Calculated properties

r2SCAN+rVV10 shifted to the HSE06 gap predicts that K3Tl2GaBr6 [C2/m] has a n(0) of 1.90, a high-frequency dielectric constant of 3.61, a refractive index at 589 nm of 1.96, a double refraction at long wavelengths of 0.004, a birefringence at 589 nm of 0.005 and an Abbe number V_d of 20.
r2SCAN+rVV10 shifted to the HSE06 gap gives Ag₅Br₄F [R3m, rhombohedral] a n(0) of 2.07, a high-frequency dielectric constant of 4.29, a refractive index at 589 nm of 2.08, a double refraction at long wavelengths of 0.136, a birefringence at 589 nm of 0.021 and a direct absorption edge (α = 1 μm⁻¹) of 1.28 eV.
r2SCAN shifted to the HSE06 gap gives Rb2K2PdO4 [C2/m] a n(0) of 2.16, a high-frequency dielectric constant of 4.68, a refractive index at 589 nm of 2.58, a double refraction at long wavelengths of 0.553, a birefringence at 589 nm of 1.847 and a direct absorption edge (α = 1 μm⁻¹) of 1.49 eV.
r2SCAN+rVV10 shifted to the HSE06 gap gives C₆H₄Br₂S [P2₁/c, monoclinic] a n(0) of 1.98, a high-frequency dielectric constant of 3.93, a refractive index at 589 nm of 2.09, a double refraction at long wavelengths of 0.481, a birefringence at 589 nm of 0.633 and an Abbe number V_d of 11.
r2SCAN+U shifted to the HSE06 gap predicts that RbGaUCl₆ [P3̄1c, trigonal] has a n(0) of 1.70, a high-frequency dielectric constant of 2.88, a refractive index at 589 nm of 1.73, a double refraction at long wavelengths of 0.051, a birefringence at 589 nm of 0.061 and an Abbe number V_d of 26.
r2SCAN+rVV10 shifted to the HSE06 gap predicts that C₁₀H₉O₃N₂Cl·H₂O [P1, triclinic] has a n(0) of 1.81, a high-frequency dielectric constant of 3.29, a refractive index at 589 nm of 1.88, a double refraction at long wavelengths of 0.555, a birefringence at 589 nm of 0.669 and an Abbe number V_d of 14.
r2SCAN+rVV10 shifted to the HSE06 gap gives KTl₅Cl₆ [C2/m, monoclinic] a n(0) of 2.00, a high-frequency dielectric constant of 4.02, a refractive index at 589 nm of 2.08, a double refraction at long wavelengths of 0.003, a birefringence at 589 nm of 0.004 and an Abbe number V_d of 17.
r2SCAN+rVV10 shifted to the HSE06 gap predicts that C₅H₉EuN₂O₈ [C222₁, orthorhombic] has a n(0) of 1.56, a high-frequency dielectric constant of 2.44, a refractive index at 589 nm of 1.58, a double refraction at long wavelengths of 0.058, a birefringence at 589 nm of 0.063 and an Abbe number V_d of 32.
r2SCAN+rVV10 shifted to the HSE06 gap gives (C₄H₆O₂N₂)(C₂H₂O₄)·2H₂O [P1̄, triclinic] a n(0) of 1.59, a high-frequency dielectric constant of 2.52, a refractive index at 589 nm of 1.60, a double refraction at long wavelengths of 0.301, a birefringence at 589 nm of 0.318 and an Abbe number V_d of 51.
r2SCAN shifted to the HSE06 gap with spin–orbit coupling gives C₂₀H₂₆Cl₆N₆O₄Pu [P1̄, triclinic] a n(0) of 1.74, a high-frequency dielectric constant of 3.04, a refractive index at 589 nm of 1.78, a double refraction at long wavelengths of 0.319, a birefringence at 589 nm of 0.354 and a direct absorption edge (α = 1 μm⁻¹) of 3.98 eV.
r2SCAN shifted to the HSE06 gap predicts that Ca2ScPaN4 [P2/m] has a n(0) of 2.55, a high-frequency dielectric constant of 6.53, a refractive index at 589 nm of 2.78, a double refraction at long wavelengths of 0.165, a birefringence at 589 nm of 0.217 and a direct absorption edge (α = 1 μm⁻¹) of 2.33 eV.
r2SCAN+rVV10 shifted to the HSE06 gap gives PdSe₄S₂Br₂ [P1̄, triclinic] a n(0) of 2.66, a high-frequency dielectric constant of 7.07, a refractive index at 589 nm of 3.08, a double refraction at long wavelengths of 0.649, a birefringence at 589 nm of 1.007 and a direct absorption edge (α = 1 μm⁻¹) of 1.99 eV.
r2SCAN+rVV10 shifted to the HSE06 gap gives Cs₂TlInCl₆ [Fm3̄m, cubic] a n(0) of 1.81, a high-frequency dielectric constant of 3.29, a refractive index at 589 nm of 1.87, an Abbe number V_d of 19, a direct absorption edge (α = 1 μm⁻¹) of 3.96 eV and a calculated absorption edge offset above E_g of 0.72 eV.
r2SCAN+rVV10 shifted to the HSE06 gap gives C9H4Br3N [P21/c] a n(0) of 1.97, a high-frequency dielectric constant of 3.90, a refractive index at 589 nm of 2.06, a double refraction at long wavelengths of 0.539, a birefringence at 589 nm of 0.638 and an Abbe number V_d of 14.
r2SCAN shifted to the HSE06 gap gives KNa₇Pb₂O₇ [P2₁/c, monoclinic] a n(0) of 1.89, a high-frequency dielectric constant of 3.56, a refractive index at 589 nm of 1.99, a double refraction at long wavelengths of 0.044, a birefringence at 589 nm of 0.018 and a direct absorption edge (α = 1 μm⁻¹) of 1.88 eV.
r2SCAN+rVV10 shifted to the HSE06 gap predicts that C5H5AgN2O2 [P21/c] has a n(0) of 1.78, a high-frequency dielectric constant of 3.18, a refractive index at 589 nm of 1.81, a double refraction at long wavelengths of 0.204, a birefringence at 589 nm of 0.216 and an Abbe number V_d of 37.
r2SCAN+rVV10 shifted to the HSE06 gap gives Ga(NH3)2Cl3 [C2/m] a n(0) of 1.72, a high-frequency dielectric constant of 2.97, a refractive index at 589 nm of 1.75, a double refraction at long wavelengths of 0.089, a birefringence at 589 nm of 0.097 and an Abbe number V_d of 45.
r2SCAN+U+rVV10 shifted to the HSE06 gap gives CsMnBr₃ [R3̄m, rhombohedral] a n(0) of 1.85, a high-frequency dielectric constant of 3.44, a refractive index at 589 nm of 1.90, a double refraction at long wavelengths of 0.012, a birefringence at 589 nm of 0.013 and an Abbe number V_d of 30.
r2SCAN+rVV10 shifted to the HSE06 gap gives ZnSb₂Te [R3m, rhombohedral] a n(0) of 3.96, a high-frequency dielectric constant of 15.7, a refractive index at 589 nm of 4.48, a double refraction at long wavelengths of 0.174, a birefringence at 589 nm of 0.280 and a direct absorption edge (α = 1 μm⁻¹) of 0.49 eV.
r2SCAN shifted to the HSE06 gap predicts that MgZn₂P₂ [P3̄m1, trigonal] has a n(0) of 3.18, a high-frequency dielectric constant of 10.1, a refractive index at 589 nm of 3.56, a double refraction at long wavelengths of 0.031, a birefringence at 589 nm of 0.042 and a direct absorption edge (α = 1 μm⁻¹) of 2.75 eV.
r2SCAN+rVV10 shifted to the HSE06 gap predicts that VTeI [P2₁/m, monoclinic] has a n(0) of 3.18, a high-frequency dielectric constant of 10.1, a refractive index at 589 nm of 2.83, a double refraction at long wavelengths of 0.290, a birefringence at 589 nm of 0.394 and a direct absorption edge (α = 1 μm⁻¹) of 1.08 eV.
r2SCAN shifted to the HSE06 gap gives CsNi(CN)₂Cl [I4/mmm, tetragonal] a n(0) of 1.76, a high-frequency dielectric constant of 3.09, a refractive index at 589 nm of 1.79, a double refraction at long wavelengths of 0.053, a birefringence at 589 nm of 0.030 and an Abbe number V_d of 27.
r2SCAN shifted to the HSE06 gap gives CeTiO₄ [P2/c, monoclinic] a n(0) of 2.39, a high-frequency dielectric constant of 5.69, a refractive index at 589 nm of 2.52, a double refraction at long wavelengths of 0.135, a birefringence at 589 nm of 0.151 and an Abbe number V_d of 13.
r2SCAN shifted to the HSE06 gap predicts that Li2ScNpSe4 [P2/m] has a n(0) of 2.74, a high-frequency dielectric constant of 7.52, a refractive index at 589 nm of 3.04, a double refraction at long wavelengths of 0.505, a birefringence at 589 nm of 0.909 and a direct absorption edge (α = 1 μm⁻¹) of 1.09 eV.